trigonal Ti3SBr6Cl (space group P3m1, #156) | r²SCAN+U+rVV10 | mean electron effective mass: 7.30 m_e
LiYAuAl (space group F-43m) | DFT (LDA) | mean electron effective mass: 0.59 m_e
Mo2O2BrCl7 (space group P1) | HSE06+D3(BJ) | mean electron effective mass: 1.93 m_e
cubic Ca3PI3 (space group I4132, #214) | r²SCAN+rVV10 | mean electron effective mass: 0.61 m_e
tetragonal PbCd3S4 (space group I-42m, #121) | DFT-PBEsol | mean electron effective mass: 0.67 m_e
monoclinic Ba2PbF8 (space group Cm, #8) | DFT-r2SCAN | mean electron effective mass: 1.20 m_e
monoclinic Li4FeSnO6 (space group C2, #5) | r²SCAN+U | mean electron effective mass: 4.30 m_e
trigonal Ca6N3H2I (space group P-3m1, #164) | DFT-r2SCAN | mean electron effective mass: 1.10 m_e
hexagonal BaPdO3 (space group P63/mmc, #194) | DFT-r2SCAN | mean electron effective mass: 1.06 m_e
tetragonal Hf2Ni2AlSb (space group I-42d, #122) | DFT-r2SCAN | mean electron effective mass: 0.57 m_e
orthorhombic PbIn2S4 (space group Pnma, #62) | HSE06 with spin-orbit coupling where it matters, over all directions | mean electron effective mass: 0.84 m_e
orthorhombic CaTmCuSe3 (space group Cmcm, #63) | DFT-r2SCAN | mean electron effective mass: 0.66 m_e
TiIrCdAl (space group F-43m) | r²SCAN+D3(BJ)-ATM | mean electron effective mass: 1.63 m_e
orthorhombic HfNF (space group Pmmn, #59) | r²SCAN+rVV10 | mean electron effective mass: 0.76 m_e
monoclinic NaLiLuSbS4 (space group P2/m, #10) | DFT-HSE06 | mean electron effective mass: 0.41 m_e
orthorhombic PN2F5 (space group Immm, #71) | r²SCAN+D3(BJ) | mean electron effective mass: 1.35 m_e
orthorhombic EuBeH4 (space group Pnma, #62) | DFT-r2SCAN | mean electron effective mass: 1.10 m_e
trigonal LiTlPaCl6 (space group P-31c, #163) | r²SCAN+rVV10 | mean electron effective mass: 38.00 m_e
monoclinic Si2HCl5 (space group P21/c, #14), uniaxial strain ∥ [001]: +3.6% | rVV10 (remark: doubtful) | mean electron effective mass: 1.95 m_e
monoclinic C14H9ClN2O2 (space group P21, #4) | r²SCAN+rVV10 | mean electron effective mass: 14.00 m_e
Be2Cd2SeTe3 (space group Fmm2) | DFT-PBEsol | mean electron effective mass: 0.15 m_e
monoclinic CuAs2O6 (space group C2/m, #12) | DFT-r2SCAN | mean electron effective mass: 3.80 m_e
triclinic Cu3Mo2O8(OH)2 (space group P-1, #2) | DFT-r2SCAN | mean electron effective mass: 6.90 m_e
SmCrTeO6 (space group P-31c) | r²SCAN+U | mean electron effective mass: 0.95 m_e